Simulation summary

According to PET-OMAD-S (machine-learned potential), Ga5AlN2As4 (No. 8) has a VRH shear modulus G of 46.39 GPa, an E_Hill of 117.4 GPa, a Poisson's ratio νH in the Hill approximation of 0.266, a HV (empirical estimate) of 7.004 GPa, a longitudinal wave velocity of the polycrystalline aggregate of 5.220 km s⁻¹ and an isotropic aggregate VS of 2.950 km s⁻¹.